Computed values

orthorhombic Sc3Hf2TaCo6 (#65) / r2SCAN meta-GGA / calculated band gap: 0.00 eV
monoclinic Na2Mn2PaTe6 (#12) / HSE06 hybrid DFT / calculated band gap: 0.00 eV
orthorhombic Cs2TaBrCl3I2 (#42) / HSE06 hybrid DFT (remark: doubtful: a missing or small moment may come from starting with too little spin, or none) / calculated band gap: 0.00 eV
Th2S3 (Pnma) / MS2 / calculated band gap: 0.00 eV
monoclinic Ba2SiGeO6 (#4) / r2SCAN meta-GGA (remark: doubtful: this method may have relaxed the cell to another structure than the given one) / calculated band gap: 4.56 eV
monoclinic Ca2MgPd2 (#12) / GGA-PBEsol / calculated band gap: 0.00 eV
monoclinic C2H8MnN2O4Te2 (#14), at 8 gigapascals / revM11 / calculated band gap: 7.83 eV
Mo3Zn2N (P4132) / r2SCAN+D3(BJ) / calculated band gap: 0.00 eV
C4H7BrINSe2 (Cc) / GGA-PBEsol / calculated band gap: 2.27 eV
TlPbVBr6 (P312) / HSE06 hybrid DFT / calculated band gap: 2.07 eV
tetragonal LuCu2Si2 (#139), (1 0 0) slab, 3.9 Å thick film / HSEsol+SOC / calculated band gap: 0.00 eV [measured: bulk LuCu2Si2 (I4/mmm): band gap 0 eV (a metal, no gap)]
CuFeAu2O6 (C2/c) / HSE06 hybrid DFT / calculated band gap: 1.24 eV
CsTlAsH (P3m1) / HSE06 hybrid DFT / calculated band gap: 1.25 eV
monoclinic Eu5Ru2O12 (#12) / HSE06 hybrid DFT / calculated band gap: 2.10 eV
SrCa2YS4 (P2/m) / r2SCAN meta-GGA / calculated band gap: 0.00 eV
Ga2PSb (Pmn21) / WC / calculated band gap: 0.00 eV